Simulation summary

With PET-OMAD-S+D3(BJ) (machine-learned potential), we obtain for tetragonal Al3InSb4 [I-42m, No. 121] a cell volume V (16 atoms) of 469.7 Å³ and a volume per atom of 29.36 Å³. Calculations on rhombohedral Ge2MgO6Zn [R3, No. 146] with DFT (PBE) yield a volume of the conventional unit cell (hexagonal axes, 30 atoms) of 306.5 Å³. Calculations on B2 CoGa with SG4 yield a unit cell volume (2 atoms) of 22.95 Å³. Calculations on trigonal CuPdS4V2 [P-3m1, No. 164] with PET-MAD-S 1.6 (machine-learned potential) yield a cell volume of 127.9 Å³, a number of formula units Z of 1 and a volume per atom of 15.99 Å³. Calculations on orthorhombic O48Ti21W2 [Pmm2, No. 25] with r2SCAN+U yield a cell volume V (71 atoms) of 760.4 Å³ and a volume per atom of 10.71 Å³. With DFT (PBEsol), we obtain for BaAuAs [P63/mmc] a unit cell volume of 159.1 Å³ and a number of atoms in the cell of 6. Calculations on hexagonal AgSnSr [P-6m2, No. 187] with DFT (PBEsol) yield a volume of the conventional unit cell of 79.86 Å³ and a number of atoms in the cell of 3. With r2SCAN+U+rVV10, we obtain for jacobsite (manganous ferrite) a unit cell volume (Z = 8) of 616.0 Å³ and a volume per atom of 11.00 Å³. With rev-vdW-DF2, we obtain for orthorhombic ReS4Sn [Pmma, No. 51] a unit cell volume of 242.5 Å³ and a number of atoms in the cell of 12. With r2SCAN+rVV10, we obtain for rhombohedral AsNaTe2Zr2 [R-3m, No. 166] a unit cell volume (hexagonal axes, 18 atoms) of 448.2 Å³. Calculations on orthorhombic NiPtRhRu [Pmmm, No. 47] with DFT (PBEsol) yield a cell volume V (Z = 1) of 52.63 Å³. Calculations on CsAuCd2 [R3m] with r2SCAN meta-GGA yield a unit cell volume (hexagonal axes, 12 atoms) of 414.7 Å³. With DFT (PBEsol), we obtain for Mg3GaC [Pm-3m] a unit cell volume (Z = 1) of 83.56 Å³. Calculations on triclinic B2Ga2H2O18P4Rb2 [P1, No. 1] with r2SCAN meta-GGA yield a volume of the conventional unit cell (Z = 1) of 345.6 Å³. With PBE+D3(BJ), we obtain for rhombohedral As2PbSn [R3m, No. 160] a unit-cell volume (hexagonal axes) of 404.6 Å³, a number of atoms in the cell of 12 and a volume per atom of 33.72 Å³. With r2SCAN+rVV10, we obtain for InBr2 [I41/a] a volume of the conventional unit cell (Z = 8) of 825.1 Å³ and a volume per atom of 34.38 Å³. Calculations on Ca(OH)2·H2O [Pm] with r2SCAN+rVV10 yield a unit cell volume of 67.84 Å³, a number of formula units Z of 1 and a volume per atom of 8.480 Å³. Calculations on monoclinic Pr4Sb3Se [P2/c, No. 13] with r2SCAN meta-GGA yield a unit cell volume of 513.4 Å³ and a number of atoms in the cell of 16. Calculations on WIr2Ag [P4/mmm] with PET-MAD-S 1.6 (machine-learned potential) yield a unit-cell volume of 61.56 Å³ and a number of formula units Z of 1. Calculations on monoclinic GaLa4PS2 [P2/m, No. 10] with r2SCAN meta-GGA yield a cell volume V (8 atoms) of 221.6 Å³. Calculations on hexagonal Co3GeSi2Ti3 [P-6, No. 174] with DFT (PBEsol) yield a cell volume of 114.8 Å³ and a number of atoms in the cell of 9. With r2SCAN meta-GGA, we obtain for trigonal CN2Nb2Zr [P-3m1, No. 164] a conventional cell volume of 68.19 Å³ and a number of atoms in the cell of 6. With PET-MAD-S 1.6 (machine-learned potential), we obtain for TaVN [P3m1] a cell volume of 35.59 Å³, a number of formula units Z of 1 and a volume per atom of 11.86 Å³. Calculations on monoclinic Al2As4In3N [Cm, No. 8] with MACE-MPA-0 (machine-learned potential) yield a conventional cell volume (Z = 2) of 474.0 Å³. With DFT (PBEsol), we obtain for orthorhombic MoO4W [Cmmm, No. 65] a conventional cell volume of 130.7 Å³ and a number of atoms in the cell of 12. Calculations on V4O7 [P-1] with HSEsol yield a cell volume V of 215.4 Å³ and a number of formula units Z of 2. Calculations on tetragonal N2SrTi [P4/nmm, No. 129] with r2SCAN meta-GGA yield a cell volume V of 115.9 Å³ and a number of atoms in the cell of 8. With r2SCAN meta-GGA, we obtain for hexagonal CRuTiW [P-6m2, No. 187] a unit-cell volume (8 atoms) of 101.0 Å³. With MS-PBEl, we obtain for reidite (zirconium(IV) silicate) [I41/a, No. 88] a unit-cell volume (24 atoms) of 240.5 Å³ and a volume per atom of 10.02 Å³. With r2SCAN meta-GGA, we obtain for tetragonal AlCaGaS4 [P4/nbm, No. 125] a conventional cell volume of 309.6 Å³ and a number of formula units Z of 2. Calculations on AlBiV2O8 [P-1] with r2SCAN meta-GGA yield a unit-cell volume of 273.3 Å³, a number of atoms in the cell of 24 and a volume per atom of 11.39 Å³. With PET-OMAD-S (machine-learned potential), we obtain for CdBiS2Br [C2/m] a cell volume of 485.5 Å³, a number of formula units Z of 4 and a volume per atom of 24.27 Å³.